First-principles data

## Zr6BSi2 [#189]
PBEsol results
N(E) within ~0.2 eV of E_F: 0.848 states/eV per atom
shear modulus (VRH average): 73.00 GPa
isotropic Young's modulus in the Voigt–Reuss–Hill (VRH) scheme: 185.7 GPa
single-crystal elastic constant C11: 229.3 GPa
single-crystal elastic constant C12: 92.57 GPa
single-crystal elastic constant C13: 89.65 GPa

## MnCoGe [#186], (0001) surface plane
r2SCAN results
remark: on the Mn side of (0001), N next to Mn, H to Co and Mn
DFT-r2SCAN reaction barrier for NH3 dissociation from the adsorbed molecular precursor: 0.95 eV
r2SCAN NH3(g) dissociative chemisorption barrier: 0.05 eV
r2SCAN transition-state energy for NH3 dissociation: 0.052 eV

## Mg3Ag3Al2 [#71]
r2SCAN results
Ag 4d partial density of states at the Fermi level per eV per Ag atom: 0.035
Al 3p partial density of states at the Fermi level per eV per Al atom: 0.29

## Pr3Tl5 [#63]
r2SCAN results
ρλ figure of merit along the worst transport axis: 34.8 ×10⁻¹⁶ Ω m²

## silica (SiO2) [#182], -3% uniaxial strain along [1-100], other dimensions held
SCAN results
remark: doubtful
reciprocal of the direction-averaged inverse hole effective mass: 1.938 m_e

## MgV2O5 [#63], +2.4% uniaxial strain along [001]
r2SCAN results
remark: doubtful
effective mass of electrons: 2.55 m_e

## Sr3CuIn3 [#12]
r2SCAN results
number of electrons in occupied 3d states per Cu atom: 9.8
Cu 3d-band center vs. E_F (occupied states): -2.83 eV
number of electrons in occupied 5s states per In atom: 1.5
In 5s-band center vs. E_F (occupied states): -5.17 eV
number of electrons in occupied 5p states per In atom: 2.8
In 5p-band center vs. E_F (occupied states): -1.50 eV

## Ti3Sn7O20 [#65]
DD-r²SCANH with spin-orbit coupling results
E_g^dir − E_g (DD-r2SCANH): 0.00 eV

## Ba2Ag5BiS6 [#12]
r2SCAN results
modulus of rigidity: 21.0 GPa
modulus of elasticity in tension: 56.0 GPa
transverse contraction ratio: 0.33
density: 6.08 g/cm3
incompressibility K: 54.8 GPa
universal anisotropy index (5G_V/G_R + K_V/K_R − 6): 0.76

## CuCdAlS3 [#8]
PBEsol, with HSE06's band energies results
remark: not converged
electron mobility μ_e along the most favorable axis, from full electron–phonon matrix elements: 470 cm2/V·s

## C13H16ClN5O3PtS [P-1]
r²SCAN+rVV10 results
electric field gradient V_zz at S: 19.4 ×10²¹ V/m²
asymmetry parameter of the electric field gradient at S: 0.88
size of the S NMR quadrupolar coupling C_Q: 32.5 MHz
highest nuclear quadrupole resonance frequency of sulfur: 18.2 MHz
electric field gradient V_zz at Cl: 18.0 ×10²¹ V/m²
asymmetry parameter of the electric field gradient at Cl: 0.29

## NiAs-type cobalt(II) selenide
r2SCAN results
electric field gradient V_zz at Co: 1.09 ×10²¹ V/m²
asymmetry parameter of the electric field gradient at Co: 0.00
size of the Co NMR quadrupolar coupling C_Q: 11.0 MHz
highest nuclear quadrupole resonance frequency of cobalt: 2.36 MHz
electric field gradient V_zz at Se: -2.08 ×10²¹ V/m²
asymmetry parameter of the electric field gradient at Se: 0.00

## Ni2S [#15]
r2SCAN results
enthalpy of formation: -0.28 eV per atom

## Zr3FeRh2 [P4/mmm]
r2SCAN results
number of electrons in occupied 4d states per Zr atom: 3.0
Zr 4d-band center vs. E_F (occupied states): -2.69 eV
number of electrons in occupied 3d states per Fe atom: 6.9
Fe 3d-band center vs. E_F (occupied states): -1.86 eV
number of electrons in occupied 4d states per Rh atom: 8.3
Rh 4d-band center vs. E_F (occupied states): -3.25 eV

## BaP4Te2 [#62], C dopant on a P site (CP), site 8d at 0.07 0.01 0.46
r²SCAN+rVV10 with HSE06 band edges results
number of unpaired spins in charge state +3: 0.00
number of unpaired spins in charge state +1: 0.00
number of unpaired spins in charge state 0: 1
number of unpaired spins in charge state -1: 0.00

## MgPd5P2 [#71]
r2SCAN results
number of electrons in occupied 4d states per Pd atom: 9.2
Pd 4d-band center vs. E_F (occupied states): -3.56 eV
number of electrons in occupied 3p states per P atom: 3.5
P 3p-band center vs. E_F (occupied states): -5.12 eV

## Cs2Gd6N2Te7 [#12], at 600 K
r²SCAN+rVV10 results
median free path ℓ of the phonons that carry heat: 8.0 nm
median phonon group velocity (heat-carrying modes): 1.5 km s⁻¹
τ_median of heat-conducting phonons: 5.6 ps

## CdSbS2Br [#12]
r²SCAN + spin-orbit coupling results
ratio of electrical conductivity to relaxation time at 900 K without doping: 0.00019 ×10¹⁸ per Ω m s

## film of ScZn on SiGe (110)
r2SCAN results
interfacial energy γ: -0.85 J/m²

## LaCuNb2O7Br [#123], (001) surface plane, half a layer of CuBr termination above O
r2SCAN results
μ_loc (topmost Cu atoms): 0.60 μ_B

## Sc3Bi2Se [#70]
r2SCAN results
Sc 3d partial density of states at the Fermi level per eV per Sc atom: 0.75
Bi 6s partial density of states at the Fermi level per eV per Bi atom: 0.003
Bi 6p partial density of states at the Fermi level per eV per Bi atom: 0.095
Se 4p partial density of states at the Fermi level per eV per Se atom: 0.040

## ZnInNS [#160]
HSE06 results
theoretical energy gap: 0.85 eV

## BaTiTa2O8 [#12]
PBEsol results
softest optical mode frequency at q = 0 (negative if unstable): 28.89 1/cm
orientationally averaged electronic relative permittivity ε_r,∞: 3.948
n_avg (long-wavelength limit, mean over directions): 1.987

## RuIrO4 [#65]
PBEsol+DMFT results
largest long-lived d-shell local moment in the paramagnetic state: 0.366 μ_B
maximum equal-time d-shell moment: 1.512 μ_B
quasiparticle mass enhancement 1/Z: 1.252